SevenNet-l3i5 (machine-learned potential) predicts that Pb3GeO5 (space group I4/mcm) has a unit-cell volume (36 atoms) of 573.9 Å³ and a volume per atom of 15.94 Å³.

PET-OMat-S (machine-learned potential) predicts that CoMn2Mo2V (space group C2/m, No. 12) has a unit-cell volume of 152.3 Å³, a number of atoms in the cell of 12 and a volume per atom of 12.69 Å³.

r2SCAN+rVV10 predicts that Tl3Bi2PuTe6 (space group C2/m) has a unit-cell volume (24 atoms) of 842.4 Å³ and a volume per atom of 35.10 Å³.

DFT-PBEsol predicts that Mg3SnTe4 (space group I-42m, No. 121) has a unit-cell volume (16 atoms) of 575.8 Å³ and a volume per atom of 35.99 Å³.